Calculated properties

Within r²SCAN, Y3Mg2TiS8 (R-3m) is found to have a bulk over shear modulus of 2.54, a longitudinal sound speed of 5.79 km/s, a transverse sound speed of 2.94 km/s, a mean sound speed of 3.30 km/s, a Debye temperature of 343 K and a minimum lattice thermal conductivity of 0.79 W/(m K).
Within SCAN, Hf5Si4 (P41212) is found to have a volume of 17.4 Å³/atom.
The Rh_La defect in LaRhO3 (lanthanum rhodate) (Pnma) (at the allowed chemical potentials that minimize its formation energy) was studied in r2SCAN with HSE06 band edges, where its formation energy with Fermi level in mid gap equals 1.81 eV.
Within r2SCAN+rVV10, Cs2TeSe3 (P213) is found to have a mean surface energy of the equilibrium shape of 0.23 J/m², a share of the equilibrium shape on its main form of face of 58 %, a flatness of the equilibrium shape of 1, an elongation of the equilibrium shape of 1, a sphericity of the equilibrium shape of 0.92 and a formation energy of a 5 nm particle of -0.800 eV per atom.
Rh(001) bonded to C(001) (diamond type) was studied in r2SCAN+rVV10, where its spacing equals 1.81 Å.
Au2Ga2Te3Se (C2) was studied in SevenNet-l3i5 (machine-learned potential), where its lowest optical phonon at the zone centre (negative if imaginary) equals 14.10 cm⁻¹.
V on Cd's site in Cd4BeS5 (I-4) (in the growth that favours it most) was studied in r2SCAN with HSE06 band edges, where its formation energy with Fermi level in mid gap equals 0.61 eV.
BiScS3 (R3c) was studied in AMSET without the carriers' screening of phonons (r2SCAN's bands fitted to HSE06's, with spin-orbit coupling), where its share of polar phonons in the pure crystal's scattering of holes at 600 K equals 98 %, its ratio of the best axis's peak power factor with holes at 600 K by AMSET to the worst axis's at that doping equals 1.7, its peak power factor with holes at 600 K by AMSET along the best axis equals 9.8 μW/(cm K²), its conductivity with 10¹⁹ holes per cm³ at 600 K by AMSET equals 8 S/cm and its mobility with 10¹⁹ holes per cm³ at 600 K by AMSET equals 5 cm²/(V s).
Within r2SCAN shifted to the HSE06 gap, Ag2Sc2PaS6 (C2/m) is found to have a calculated onset above band gap of 0.06 eV, an onset of direct absorption at 10 per μm of 1.68 eV, a direct absorption at 589 nm of 3.1 per μm and an efficiency of an ideal solar cell 0.5 μm thick by direct absorption of 27.2 %.
Pa6NpN12 (R-3) (at a temperature of 600 K) was studied in r²SCAN, where its lattice thermal conductivity equals 4.6 W/(m K), its isotopically pure lattice thermal conductivity equals 4.6 W/(m K), its lattice thermal conductivity in 100 nm grains equals 3.4 W/(m K), its lattice thermal diffusivity equals 1.7 mm²/s, its isochoric heat capacity equals 2.69 MJ/(m³ K) and its heat capacity weighted anharmonic linewidth percent of frequency equals 3.4.
Holes in the valence band of orthorhombic lanthanum tantalate was studied in HSE06 + spin-orbit coupling, where its Seebeck coefficient at 900 K (doping 1e+18 per cm³) equals 840 μV/K, its Seebeck coefficient at 900 K (doping 1e+19 per cm³) equals 642 μV/K, its Seebeck coefficient at 900 K (doping 1e+20 per cm³) equals 444 μV/K and its Seebeck coefficient at 900 K (doping 1e+21 per cm³) equals 247 μV/K.
Within r2SCAN+rVV10 with HSE06 band edges, Cs2S(100) [Pnma]/CuGaSe2(103) [I-42d] is found to have a valence offset (film less substrate) of 0.742 eV and a conduction offset (film less substrate) of 2.60 eV.
Within r²SCAN, W5Si2 (I4/mmm) is found to have a volume of 14.8 Å³/atom.
Within r²SCAN, Sr2Au3In4Sn (P-4m2) is found to have a plasma frequency of 4.89 eV, a rms Fermi velocity of 7.79 ×10⁵ m/s, a resistivity times mean free path of 16.5 ×10⁻¹⁶ Ω m², a lowest plasma frequency of 3.85 eV, a highest plasma frequency of 5.33 eV and a resistivity times mean free path along best axis of 13.9 ×10⁻¹⁶ Ω m².
SrGaGeH (P3m1) was studied in r²SCAN, where its strongest infrared line equals 843 cm-1, its strongest infrared line's intensity equals 3758 km/mol, its total infrared intensity equals 7764 km/mol and its highest polar longitudinal frequency equals 1292 cm-1.
Within GGA-PBEsol, HfTiSn2C4 (P3m1) (-3% biaxial strain in (11-20), no Poisson relaxation) (remark: doubtful) is found to have a static dielectric constant of 18.1.